Calculated properties

the Li-In compound Li3In2 (R-3m, #166) was studied in r2SCAN, where its ρλ along the worst axis equals 22.0 ×10⁻¹⁶ Ω m².